Calculated properties

We ran r2SCAN + SOC on holes in Zn2SiO4 (space group I-42m) and found that its Seebeck coefficient S at T = 300 K and doping concentration 1e+18 cm⁻³ is 640 μV K⁻¹, its Seebeck coefficient S at T = 300 K and doping concentration 1e+19 cm⁻³ is 442 μV K⁻¹, its Seebeck coefficient S at T = 300 K and doping concentration 1e+20 cm⁻³ is 249 μV K⁻¹ and its Seebeck coefficient S at T = 300 K and doping concentration 1e+21 cm⁻³ is 93 μV K⁻¹.
When free carriers (electrons) in Sc2S3 (space group Fddd) is calculated with r2SCAN + SOC, the Seebeck coefficient S at T = 300 K and doping concentration 1e+18 cm⁻³ is -522 μV K⁻¹, the Seebeck coefficient S at T = 300 K and doping concentration 1e+19 cm⁻³ is -327 μV K⁻¹, the Seebeck coefficient S at T = 300 K and doping concentration 1e+20 cm⁻³ is -151 μV K⁻¹ and the Seebeck coefficient S at T = 300 K and doping concentration 1e+21 cm⁻³ is -35 μV K⁻¹.
When electrons in Na2TiO3 (space group C2/c) is calculated with r2SCAN + SOC, the Seebeck coefficient S at T = 300 K and doping concentration 1e+18 cm⁻³ is -671 μV K⁻¹, the Seebeck coefficient S at T = 300 K and doping concentration 1e+19 cm⁻³ is -473 μV K⁻¹, the Seebeck coefficient S at T = 300 K and doping concentration 1e+20 cm⁻³ is -279 μV K⁻¹ and the Seebeck coefficient S at T = 300 K and doping concentration 1e+21 cm⁻³ is -114 μV K⁻¹.
We ran HSE06 + SOC on holes in cubic perovskite RbPbF3 (space group Pm-3m) and found that its Seebeck coefficient S at T = 300 K and doping concentration 1e+18 cm⁻³ is 350 μV K⁻¹, its Seebeck coefficient S at T = 300 K and doping concentration 1e+19 cm⁻³ is 166 μV K⁻¹ and its Seebeck coefficient S at T = 300 K and doping concentration 1e+20 cm⁻³ is 48 μV K⁻¹.
When hole-type charge carriers in Ag2HgSiSe2S2 (space group C2) is calculated with r2SCAN + SOC (remark: The undoped crystal's own electrons and holes change the coefficient by 10 μV/K or more up to 10¹⁸ per cm³ at 600 K and up to 10¹⁹ at 900 K, and the second set's often at heavier doping and lower temperature too. Those values, of which some even have their sign reversed, hang on the gap, and on giving electrons and holes the same relaxation time. r2SCAN usually makes a gap too narrow. HSE06 gives these bands a gap of 1.25 eV), the Seebeck coefficient S at T = 300 K and doping concentration 1e+18 cm⁻³ is 559 μV K⁻¹, the Seebeck coefficient S at T = 300 K and doping concentration 1e+19 cm⁻³ is 363 μV K⁻¹, the Seebeck coefficient S at T = 300 K and doping concentration 1e+20 cm⁻³ is 180 μV K⁻¹ and the Seebeck coefficient S at T = 300 K and doping concentration 1e+21 cm⁻³ is 59 μV K⁻¹.
When hole-type charge carriers in Mg6SeS5 (space group C2/m) is calculated with HSE06 + SOC, the Seebeck coefficient S at T = 300 K and doping concentration 1e+18 cm⁻³ is 593 μV K⁻¹, the Seebeck coefficient S at T = 300 K and doping concentration 1e+19 cm⁻³ is 398 μV K⁻¹, the Seebeck coefficient S at T = 300 K and doping concentration 1e+20 cm⁻³ is 217 μV K⁻¹ and the Seebeck coefficient S at T = 300 K and doping concentration 1e+21 cm⁻³ is 87 μV K⁻¹.
When electrons in Al5Sb3Te3 (space group Pmm2) is calculated with r2SCAN + SOC, the Seebeck coefficient S at T = 300 K and doping concentration 1e+18 cm⁻³ is -498 μV K⁻¹, the Seebeck coefficient S at T = 300 K and doping concentration 1e+19 cm⁻³ is -311 μV K⁻¹, the Seebeck coefficient S at T = 300 K and doping concentration 1e+20 cm⁻³ is -152 μV K⁻¹ and the Seebeck coefficient S at T = 300 K and doping concentration 1e+21 cm⁻³ is -52 μV K⁻¹.
When free carriers (electrons) in layered perovskite K2ZnF4 is calculated with HSE06 + SOC, the Seebeck coefficient S at T = 300 K and doping concentration 1e+18 cm⁻³ is -410 μV K⁻¹, the Seebeck coefficient S at T = 300 K and doping concentration 1e+19 cm⁻³ is -218 μV K⁻¹ and the Seebeck coefficient S at T = 300 K and doping concentration 1e+20 cm⁻³ is -71 μV K⁻¹.